Computed values

The (103) surface of BaIrSi3 (I4mm) was studied in PBE, where its surface energy per unit area equals 0.93 J m⁻².
Within r2SCAN+rVV10, CuMnF4 (Pmc21) is found to have a total magnetic moment per atom of 0.00 μB per atom.
Within PBE, CuS (I4/mmm) is found to have a total magnetic moment per atom of 0.00 μB per atom.
Within r2SCAN, Li3Ir (No. 225) is found to have an E_f of 0.07 eV/atom.
In3VSe4 (I-43m) was studied in r2SCAN, where its hole effective mass in the heaviest direction equals 2.017 m0, its VB1–VB2 splitting at the VBM equals 0.28 eV and its n-type Fermi surface complexity factor Nv*K* equals 5.4.
Within r2SCAN, lithium aluminum disulfide (No. 155) is found to have an E_f of -1.36 eV/atom.
Within PBEsol, B2 TaMo is found to have a mean density of states in a window of roughly ±0.2 eV centred on EF of 0.580 states/eV per atom, an avg. Fermi velocity vF of 8.098 10⁵ m/s, a ħω_p (directional average) of 8.195 eV and a direction-averaged ρλ of 6.643 10⁻¹⁶ Ω m².
Fe2O3 (Cm) was studied in r2SCAN, where its largest atomic magnetic moment equals 3.79 μ_B, its μ0M equals 0.53 T and its lowest energy among non-FM spin configurations, referenced to FM equals -369 meV per magnetic atom. In experiments on Fe2O3 (maghemite (γ)), the saturation magnetisation is 0.5 T. In experiments on Fe2O3 (α, R-3c), the ordered moment is 4.9 μB (for Fe).
TiReB (No. 189) was studied in r2SCAN, where its density equals 11.31 g cm⁻³, its formation energy ΔEcp relative to the most competing phases equals 177 meV per atom, its E_coh per atom equals 6.73 eV/atom and its N(EF) equals 0.70 per eV per atom.
The (001) surface of TiO2 (Pnma) (13.5 Å film) was studied in PBEsol, where its conduction band minimum below the vacuum level equals 3.97 eV. In experiments on TiO2 (phase not stated), the surface electron affinity is 4.1 eV (from conduction band minimum versus vacuum).
Within r2SCAN+rVV10, boron selenide (No. 62) is found to have a density of 3.52 g cm⁻³, a formation energy ΔEcp relative to the most competing phases of 116 meV per atom and an E_coh per atom of 4.22 eV/atom.
A two-dimensional crystal of ScGe2SbS5 was studied in HSEsol (remark: doubtful), where its conduction band minimum below the vacuum level equals 5.52 eV.